Simulation summary

## Pd3Ag3Au2 (space group Pmmm)
DFT (r2SCAN) results
N(EF): 0.32 per eV per atom

## SrCu9Si2 (space group I4_1/amd)
DFT (r2SCAN) results
N(EF): 0.39 per eV per atom

## double perovskite Sr2NiReO6
r2SCAN+U results
N(EF): 0.39 per eV per atom

## HfSbS (space group C2/m)
DFT (r2SCAN) results
N(EF): 0.30 per eV per atom

## Ti6IrSb (space group Pm-3)
DFT (r2SCAN) results
N(EF): 1.14 per eV per atom

## Mo12FeSi3 (space group Pmmm)
DFT (r2SCAN) results
N(EF): 0.49 per eV per atom

## Cu3Ni4NbO12 (space group Im-3)
r2SCAN+U results
N(EF): 0.20 per eV per atom

## BaY2In3 (space group P4/mmm)
DFT (r2SCAN) results
N(EF): 0.63 per eV per atom

## Mn3Rh4Cu (space group Pmmm)
DFT (r2SCAN) results
N(EF): 1.02 per eV per atom

## Zr2Mn3Ni4 (space group C2/m)
DFT (r2SCAN) results
N(EF): 0.70 per eV per atom

## Cs2Al2GeSi (space group P4mm)
DFT (r2SCAN) results
N(EF): 0.17 per eV per atom

## La2MgIn2 (space group C2/m)
DFT (r2SCAN) results
N(EF): 0.55 per eV per atom

## Ti6Ta2Mo (space group P-3)
DFT (r2SCAN) results
N(EF): 0.96 per eV per atom

## Sc3RuAu2 (space group P4/mmm)
DFT (r2SCAN) results
N(EF): 0.56 per eV per atom

## Fe4CoRhSi2 (space group P-4m2)
DFT (r2SCAN) results
N(EF): 0.45 per eV per atom

## Pt6Zn5Ga (space group Immm)
DFT (r2SCAN) results
N(EF): 0.18 per eV per atom

## Hf2ZrFe3 (space group P4/mmm)
DFT (r2SCAN) results
N(EF): 0.32 per eV per atom

## Y3NbN4 (space group Cmmm)
DFT (r2SCAN) results
N(EF): 0.23 per eV per atom

## LaMgAg2In2 (space group P-3m1)
DFT (r2SCAN) results
N(EF): 0.59 per eV per atom